DFT results

When Zr2TiN3 [Immm] is calculated with SevenNet-l3i5 (machine-learned potential), the conventional cell volume (12 atoms) is 137.3 Å³. We ran PBEsol on Sr2HfRuO6 [I4/m] and found that its conventional cell volume is 253.5 Å³ and its number of formula units Z is 2.